Calculated properties

When Ba4GaNb3O12 (Im-3m) is calculated with r2SCAN, the bulk modulus is 175 GPa.
We ran optB86b-vdW on defect chalcopyrite HgGa2Se4 and found that its net moment is 0.0 μB/atom.
We ran r2SCAN on the (110) face of tetragonal RhPt2Al3 (#123) (4.1 Å film) and found that its work function is 4.9 eV.
When I(O) in a-TaO (atomic ratio Ta:O = 28.6:71.4) (mean over sites) is calculated with HSE06 (remark: this method missed its lab check; a learned potential made the glass), the vertical level above valence band (charge 0 to +1) is 3.31 eV and the vertical level below conduction band (charge 0 to +1) is 1.61 eV.
We ran r2SCAN+D3(BJ) on tetragonal LuSbO4 (#88) and found that its lowest optical phonon at the zone centre (negative if imaginary) is 61.48 cm⁻¹, its mean electronic relative permittivity is 4.241, its long-wavelength refractive index (mean over directions) is 2.059 and its birefringence (extraordinary less ordinary index) is -0.046.
We ran ensemble Monte Carlo (on r2SCAN's valleys corrected by HSE06) on tetragonal Li2MgCd4SiTe8 (#119) (bands: hse06, direction: fastest, kelvin: 300, field: 100, length: 50) and found that its electron mobility along the field by Monte Carlo is 330 cm²/(V s).
When F(S) in orthorhombic Cd4Te3S (#25) is calculated with HSE06 (remark: further charges may be stable), the transition level above valence band (+1/-1) is 1.25 eV and the transition level below conduction band (+1/-1) is 0.10 eV.
When hexagonal Ti4AlAsN2 (#187) is calculated with r2SCAN, the nearest neighbours (Ti–N) is 2.09 Å, the nearest neighbours (Ti–As) is 2.57 Å and the nearest neighbours (Ti–Al) is 2.84 Å.